sanbornite (BaO5Si2) / GW (G0W0 from r2SCAN) / computed minimum direct band gap 8.17 eV / quasiparticle weight at the valence band maximum 0.80 / quasiparticle weight at the conduction band minimum 0.87 / computed band-gap energy (incl. SOC) 8.00 eV / computed E_g^dir (with SOC) 8.17 eV
AlAuTe4Zn2 (No. 121), in the AgZn2AlTe4 lattice / PET-OMat-S (machine-learned potential) / lowest q = 0 optical phonon frequency ν_opt (minus sign if imaginary) 29.11 cm^-1
F5MnSr (No. 15) / r2SCAN+U / volume per atom 16 Å³/atom
AsFSrZn (No. 129), hole-type charge carriers / r2SCAN with spin–orbit coupling (remark: The undoped crystal's own electrons and holes change the coefficient by 10 μV/K or more up to 10¹⁸ per cm³ at 900 K, and the second set's often at heavier doping and lower temperature too. Those values hang on the gap, and on giving electrons and holes the same relaxation time. r2SCAN usually makes a gap too narrow. HSE06 gives these bands a gap of 1.42 eV) / Seebeck coefficient S at T = 900 K and doping concentration 1e+18 cm⁻³ 617 μV K⁻¹ / Seebeck coefficient S at T = 900 K and doping concentration 1e+19 cm⁻³ 502 μV K⁻¹ / Seebeck coefficient S at T = 900 K and doping concentration 1e+20 cm⁻³ 307 μV K⁻¹ / Seebeck coefficient S at T = 900 K and doping concentration 1e+21 cm⁻³ 123 μV K⁻¹
hexagonal ZnS(0001)A [4H polytype] with a Zr5Si3(0001) overlayer / r2SCAN+rVV10 (remark: this method failed a lab check: work of separation) / work of interfacial separation 2.51 J m⁻²
hexagonal MoTe2(0001) with a LaBr3(10-10) overlayer / r2SCAN+rVV10 / work of interfacial separation 0.175 J m⁻² / shortest distance across the interface 3.56 Å / dipole potential step across the interface -0.0170 eV
MoSi2W (No. 187) / PBEsol / intrinsic resistivity at 300 K 16 μΩ-cm
T′-type La3Ni2O6, pressure: 2 GPa / PBEsol+DMFT / maximum long-time d-shell magnetic moment in the paramagnetic phase 1.390 μ_B / instantaneous d-shell moment (maximum over sites) 1.603 μ_B
Ag2Cu2O3 (I41/amd), at 600 K / r2SCAN / lattice component of thermal conductivity (κ_l) 2.7 W m-1 K-1 / k_L (no isotope scattering) 2.7 W m-1 K-1 / lattice thermal conductivity at a grain size of 100 nm 2.4 W m-1 K-1 / thermal diffusivity of the lattice 0.90 mm²/s / isochoric heat capacity per unit volume 2.98 MJ/(m³ K) / heat-capacity-weighted anharmonic linewidth (% of frequency) 5.0
La4Sb5Sc (No. 139) / r2SCAN+rVV10 / mean Bader charge on lanthanum atoms 1.58 e / mean Bader charge on scandium atoms 1.63 e / mean Bader charge on antimony atoms -1.59 e
AuGe3La (No. 63) / r2SCAN / mean Bader charge on lanthanum atoms 1.61 e / mean Bader charge on gold atoms -0.95 e / mean Bader charge on germanium atoms -0.22 e
alpha-NbO2, H_i center / r2SCAN with HSE06 band edges (remark: further charges may be stable; The perfect crystal gains by a distortion that a defect or a carrier set off in another calculation, so it is probably unstable at 0 K, and these numbers are for the undistorted form) / transition level ε(1+/1-) measured from the VBM 1.23 eV / transition level ε(1+/1-) measured down from the CBM 0.27 eV
FeSO3·3H2O (No. 14) / r2SCAN+U+rVV10 / electron affinity (EA) of a single layer 0.99 eV / vertical distance between the top and bottom atoms of a layer 7.27 Å / interlayer d-spacing of the bulk 7.00 Å / closest atomic contact between neighboring layers 1.69 Å
Nb3S6Y (No. 193) / r2SCAN / static dielectric constant 15
HfMo2S8 (P-3m1) / LDA / computed smallest direct gap 0.624 eV
MgHgO2 (R-3m), +1% uniaxial strain along [1-100] / HSE06 / computed smallest direct gap 3.685 eV / strain-induced change in total energy 0.432 meV/atom / uniaxial stress (tension positive) 1.274 GPa
Ca5P4V (No. 8) / r2SCAN / maximum local moment m_max 0.99 μ_B / μ_0M 0.00 T / absolute spin polarisation at the Fermi level 0.00 %
Sr4In5Sn6 (Cmc21) / r2SCAN / density of electronic states at ε_F 0.26 per eV per atom
Cr2KO8Pd (No. 147) / HSE06 / largest magnitude of the magnetisation integrated over one Pd-centred atomic sphere 0.55 μ_B
AlF3 (Pm-3m), (110) surface, ending in half a plane of F over AlF, from the bulk band edges / HSE06 / conduction band minimum below the vacuum level 4.1 eV
CsK2NpO4 (C2/m) / r2SCAN+U / μ_0M 0.14 T
Ba8InSn2 (No. 12) / r2SCAN / stiffness coefficient c46 -1.7 GPa
Br3Cd2F (No. 12) / r2SCAN+rVV10 / mean Bader charge on cadmium atoms 1.18 e / mean Bader charge on bromine atoms -0.53 e / mean Bader charge on fluorine atoms -0.78 e
MgO (Fm-3m), F on O's site next to N on O's site / PBE0 (remark: F_O–N_O(+4) may not be converged) / transition level ε(4+/2+) measured from the VBM 0.46 eV
(100)-oriented SbSc2Se surface (No. 62), 16.9 Å thick film / HSE06 (remark: doubtful: it includes the strain energy of another functional's geometry) / γ_surf 1.2 J m⁻²
amorphous SiO2/largely crystalline HfO2 with a mixed oxide layer of 75% Pa and 25% V / r2SCAN (remark: a learned potential made the glass) / V_t shift -0.267 V / thickness increase 3.335 Å / formation energy per cation from the crystalline oxide 0.126 eV
CdO4Zn3 (No. 31), Al_Zn center, 2a site at x = 0, y = 0.82, z = 0.5, growth conditions giving the lowest defect formation energy / r2SCAN with HSE06 band edges (remark: further charges may be stable) / defect formation energy ΔH_D,q (q = +1, E_F = E_V) -2.08 eV
PuSbSe4Tl2 (No. 10) / r2SCAN+rVV10 / volume per atom 29 Å³/atom
As4Be2GeSn (No. 82), Al_Sn center, under the most favorable growth conditions for the defect / r2SCAN with HSE06 band edges / defect formation energy ΔH_D,q (q = 0, E_F = E_V) 0.41 eV / defect formation energy ΔH_D,q (q = -1, E_F = E_V) 0.44 eV
(112)-oriented AgAlFe2Te4 surface (No. 121) / r2SCAN+rVV10 (remark: may be polar) / γ_surf 0.5 J m⁻²
Zr(0001) in contact with TaB(111) / r2SCAN+rVV10 / work of separation (WoS) 4.63 J m⁻² / adhesion work (no more than twice the surface energy of the metal) 3.90 J m⁻² / equilibrium contact angle 0 degrees / separation between the metal and substrate slabs 1.92 Å
NbRu2Al (Fm-3m), +1% uniaxial strain along [111] / HSE06 (remark: doubtful) / computed band gap E_g 0.2 eV